Computed values

At the r²SCAN level, tetragonal Ti₄NiGa₁₀Ge (I4/mmm, tetragonal) shows a magnetic moment of 0.00 μB per formula unit. According to r2SCAN+rVV10, Mo3VS2Se6 (P3m1) (remark: another spin order may be lower) has a magnetic moment of 1.02 μB per formula unit. At the r²SCAN level, Cs2LiOsO6 (Cm) shows a magnetic moment per formula unit of 0.00 μB. According to r2SCAN+rVV10, monoclinic KBi₂ (C2/m, monoclinic) has a net magnetic moment of 0.00 μB/formula unit. At the GGA-PBEsol level, monoclinic Y₁₆Pt₇Ge₈ (Pm, monoclinic) shows a magnetic moment per formula unit of 0.00 μB. According to r2SCAN+U, rhombohedral Y₄Co₃MnO₁₄ (R3̄m, rhombohedral) (remark: the magnetic order is undecided) has a total magnetization per formula unit of 4.00 μ_B. At the GGA-PBEsol level, ScTiMn4 (P4/mmm) (remark: another spin order may be lower) shows a net moment of 1.37 μB/formula unit. At the r²SCAN level, monoclinic CoIr₂Te₆ (C2/m, monoclinic) (remark: the magnetic order is undecided) shows a total spin moment of 0.58 μB/formula unit. According to PBEsol+SOC, UIr2Ge2 (I4/mmm) (remark: not the ground state; doubtful) has a total spin moment of 1.5 μB/formula unit. According to r2SCAN+rVV10, tetragonal RbNaAl₂Te₄ (P4/mcc, tetragonal) has a total magnetic moment of 0.00 μB per formula unit. According to r²SCAN, orthorhombic Y₄Al₃Si (Imm2, orthorhombic) has a total spin moment of 0.00 μB per formula unit. According to r2SCAN+rVV10, AlB2-type CaSi₂ has a total magnetization per formula unit of 0.00 μ_B. According to HSE06+D3, rhombohedral KCu₃As₂ (R3̄m, rhombohedral) has a magnetic moment per formula unit of 0.00 μB. According to GGA-PBE, trigonal HfNi₃Sn₂ (P3̄m1, trigonal) has a net moment of 0.00 μB/formula unit. According to r2SCAN+rVV10, rhombohedral Li₄TaCo₃O₈ (R3̄m, rhombohedral) (remark: another spin order may be lower) has a net magnetic moment of 10.00 μB per formula unit. According to r²SCAN, rhombohedral Cs₂Pd₂Hg (R3̄m, rhombohedral) (remark: the magnetic order is undecided) has a net moment of 0.29 μB/formula unit. At the HISS level, hexagonal CePdP (P6₃/mmc, hexagonal) (remark: other calculations of this phase find no net moment) shows a total magnetic moment of 1.01 μB per formula unit. According to r2SCAN+rVV10, trigonal Co₃Ag₃Sb₄ (P3, trigonal) has a net moment per formula unit of 0.00 μB. At the r2SCAN+rVV10 level, ScInTe3 (R3m) shows a magnetic moment of 0.00 μB per formula unit. At the r²SCAN level, half-Heusler TiNiSn shows a total magnetic moment of 0.00 μB/formula unit. According to r²SCAN, tetragonal Ta₂Ni₃ (P4/nmm, tetragonal) has a magnetic moment of 0.00 μB per formula unit. At the r2SCAN+rVV10 level, tetragonal La₅Te₄I (I4/m, tetragonal) shows a total magnetic moment per formula unit of 0.00 μB. At the r2SCAN+rVV10 level, rhombohedral Tl₄Y₃PuTe₈ (R3̄m, rhombohedral) shows a magnetic moment of 0.00 μB/formula unit. At the r²SCAN level, orthorhombic Li₅MnF₈ (Cmmm, orthorhombic) shows a magnetic moment of 4.00 μB per formula unit.